| formula | symmetry | measured | functional | result |
|---|---|---|---|---|
| TiP-type zirconium monoarsenide (ZrAs) | - | - | r2SCAN | energy above the hull (EAH) 0.0 meV per atom; cohesive energy 5.61 eV per atom; total density of states (TDOS) at EF 0.34 per eV per atom; bare Sommerfeld coefficient 1.60 mJ/(mol K²); ρ_calc 6.73 g/cm³ |
| MnPtSb | F-43m | density 10.38 g/cm³ (C1b, slowly cooled from 850 C, ordered) | r2SCAN | energy above the hull (EAH) 0.0 meV per atom; cohesive energy 4.43 eV per atom; total density of states (TDOS) at EF 0.30 per eV per atom; bare Sommerfeld coefficient 2.13 mJ/(mol K²); ρ_calc 10.3 g/cm³; formation energy per atom including spin-orbit coupling -0.590 eV per atom |